- La2AsS (P4/mmm): r²SCAN+rVV10 ⟨V_Bader⟩(La) 22.8 Å3, ⟨V_Bader⟩(As) 34.0 Å3, ⟨V_Bader⟩(S) 29.7 Å3
- BaSrF2 (R-3m): r²SCAN rms displacement of Ba along c at 298 K 0.121 Å, Ba RMS displacement ⊥ c at 298 K 0.104 Å, rms displacement of Sr along c at 298 K 0.103 Å, Sr RMS displacement ⊥ c at 298 K 0.128 Å, rms displacement of F along c at 298 K 0.118 Å, F RMS displacement ⊥ c at 298 K 0.132 Å
- GdZrO4 (P-1): r²SCAN calculated density 6.58 g/cm3, energy relative to competing phases 87 meV per atom, cohesive energy Ec 6.88 eV atom⁻¹
- RhZnGa4 (I4/mcm): r²SCAN Vzz(Zn) -8.93 ×10²¹ V/m², quadrupole asymmetry parameter for zinc 0.00, absolute value of eQV_zz/h at the zinc nucleus 26.3 MHz, maximum zinc nuclear quadrupole resonance (NQR) frequency 7.90 MHz, Vzz(Ga) -4.66 ×10²¹ V/m², quadrupole asymmetry parameter for gallium 0.81
- Sc4Ga3Si (Pmm2): r²SCAN (remark: metallic, and in good metals electrons carry most of the heat) bulk/shear modulus ratio 1.55, longitudinal elastic wave velocity (vl) 6.09 km/s, transverse sound velocity 3.58 km/s, Debye-averaged speed of sound 3.97 km/s, characteristic Debye temperature Θ 440 K, minimum lattice thermal conductivity κ_min 1.0 W/(m K)
- NaLaGd6Zr2N10 (P-6m2): r²SCAN energy relative to competing phases 42 meV per atom
- MnNbF6 (P-1): HSE06 maximum magnitude of the atomic-sphere moment μ(Mn) 4.27 Bohr magnetons, maximum magnitude of the atomic-sphere moment μ(Nb) 0.49 Bohr magnetons
- ScMg4Pd5 (P4/mmm): r²SCAN density of states at the Fermi energy 0.39 per eV per atom
- HfOS (P213), uniaxial strain ∥ [001]: +1.5%: r²SCAN static relative permittivity 15
- TaC (100) (Fm-3m)/PtAs2 (100) (Pa-3) junction: r²SCAN+rVV10 shortest nearest-neighbor distance across the interface 2.67 Å, interface dipole barrier -1.59 eV
- PtZrSnSe6 (P-31c): r²SCAN+rVV10 effective mass of electrons 0.77 m_e
- Mo2SiP (P21/c), (2+2) SL: PBEsol+DMFT largest long-lived d-shell local moment in the paramagnetic state 0.146 Bohr magnetons, maximum instantaneous local moment of a d shell 1.756 Bohr magnetons, quasiparticle mass renormalization 1.139
- Ti2Ni2GeSi (P-4m2): r²SCAN G-modulus 100 GPa, Young's modulus (Y) 249 GPa
- Pmmn Ag3Sn(001) on Pnma ScAlO3(110): r²SCAN+rVV10 with HSE06 band edges (remark: this method failed a lab check: a barrier's change between two metals on one substrate) Schottky barrier to the conduction band 2.99 eV, Schottky barrier to the valence band 3.54 eV
- BaB2S3O13 (Pnma), at 300 K: r²SCAN median velocity of phonons carrying heat along the worst-conducting direction 1.7 km/s
- YScInN3 (Imm2): r²SCAN E_f -1.4 eV atom⁻¹
- red bronze KMo3O9 (C2/m): revTPSS length of lattice vector a 15.331 Å, b 7.726 Å, unit-cell edge length c 6.412 Å, ∠(a, c) 92.26 °
- Ca3BN3 (P4/mmm): MACE-MPA-0 (machine-learned potential) lowest zone-centre optic mode frequency (negative when imaginary) 108.6 1/cm
- Li3MnO4 (Pmn21), 300 K: r²SCAN+U median phonon MFP for thermal transport 45 nm, v_median of heat-carrying phonons 3.3 km/s, median heat-carrier lifetime 13 ps
- CuZnP2O7 (P-1): HSE06 theoretical Eg 4.4 eV
- CaGa2Se4 (I422): PET-OMAD-S (machine-learned potential) B0 36 GPa
- Sr2PdAuIn4 (Amm2): r²SCAN nearest-neighbour bond length d(Pd–In) 2.79 Å, nearest-neighbour bond length d(Au–In) 2.84 Å, nearest-neighbour bond length d(Sr–Pd) 3.12 Å, nearest-neighbour bond length d(Sr–Au) 3.17 Å
- LiYbS2 (R-3m): r²SCAN nearest-neighbour bond length d(Yb–S) 2.69 Å, nearest-neighbour bond length d(Li–S) 2.71 Å
- (010)-oriented Ge9C surface (Cm), 3.9 Å thick: HSE06 (remark: doubtful: it includes the strain energy of another functional's geometry) E_surf 0.8 J m⁻²
- NiHfAs2, (001) film, roughly 13 angstroms thick, using the ordered phase's crystallographic axes, outermost arsenic atoms replaced by phosphorus: GGA-PBEsol average nearest-neighbor distance 2.403 Å, thickness between the outermost atoms 11.38 Å, distance from a substituted site to the nearest host atom in the film 2.282 Å
- Rb2UF6 (Immm): r²SCAN+U E_above_hull 0.0 meV per atom, calculated density 5.09 g/cm3
- Sr9Bi3N2 (P-3m1): r²SCAN+rVV10 ρλ figure of merit along the worst transport axis 64.8 ×10⁻¹⁶ Ω m²
- Ta2Ga3 (C2/m): r²SCAN real permittivity ε′ at 633 nm 4.2, imaginary part of the dielectric constant at a wavelength of 633 nm 23
- MgPd14Sn (P4/mmm): r²SCAN reflectivity (450 nm) 61 %, reflectivity (550 nm) 64 %, reflectivity (633 nm) 68 %, reflectivity (650 nm) 69 %
- VPd6Cd (P4/mmm): r²SCAN ρλ figure of merit along the worst transport axis 23.5 ×10⁻¹⁶ Ω m²
- Pt8ZnB2 (C2/m): r²SCAN ρλ figure of merit along the worst transport axis 17.4 ×10⁻¹⁶ Ω m²
- BSe (R-3m), P = 4 GPa: HSE06+D3 atomic volume 15 A^3/atom